Computed values

Crystal  Space group  Method  Result
hexagonal Li₂C₂ (lithium carbide)  P6₃/mmc  r2SCAN+rVV10  conventional cell volume (8 atoms) 97.04 Å³
Be2GeS4  I-42m  r2SCAN+rVV10  conventional cell volume (Z = 2) 243.0 Å³
Cu6MnNbSe8  F-43m  r2SCAN  conventional cell volume 1434 Å³; number of atoms in the cell 64; volume per atom 22.40 Å³
hexagonal MoNi₂  P6/mmm  EAM (force field)  conventional cell volume (3 atoms) 39.42 Å³
orthorhombic Pb₂MgZnS₄  Pmm2  r2SCAN  conventional cell volume 175.6 Å³; number of atoms in the cell 8
CsKAgGaF6  F-43m  WC  conventional cell volume 647.3 Å³; number of atoms in the cell 40; volume per atom 16.18 Å³
FeNiB2  Pmc21  WC  conventional cell volume (Z = 2) 62.10 Å³
BiMn2AsO6  R3  PBE  conventional cell volume (hexagonal axes, Z = 3) 393.5 Å³; volume per atom 13.12 Å³
trigonal Rh₅Pd  P-3m1  MACE-MPA-0 (machine-learned potential)  conventional cell volume (6 atoms) 85.95 Å³
hexagonal CeIr₂B  P6₂22  PBE  conventional cell volume (12 atoms) 195.8 Å³
orthorhombic RaCu₂O₄  Cmmm  r2SCAN  conventional cell volume 242.3 Å³; number of formula units Z 2
TlPd2TiO5  Cmmm  r2SCAN  conventional cell volume 926.6 Å³; number of formula units Z 8; volume per atom 12.87 Å³